At the r2SCAN level, SnPtIrSc (F-43m, #216) shows a R at λ = 450 nm of 37 %, a R at λ = 550 nm of 41 %, a R at λ = 633 nm of 41 % and a R at λ = 650 nm of 42 %.

At the r2SCAN level, Ni₂Sr₂As₂N (C2/m, #12) shows a R at λ = 450 nm of 33 %, a R at λ = 550 nm of 35 %, a R at λ = 633 nm of 46 % and a R at λ = 650 nm of 48 %.

According to r2SCAN, HT-PtTiGe has a R at λ = 450 nm of 49 %, a R at λ = 550 nm of 51 %, a R at λ = 633 nm of 53 % and a R at λ = 650 nm of 53 %.

According to r2SCAN, Tb5Si3C (P63/mcm) has a R at λ = 450 nm of 43 %, a R at λ = 550 nm of 48 %, a R at λ = 633 nm of 42 % and a R at λ = 650 nm of 42 %.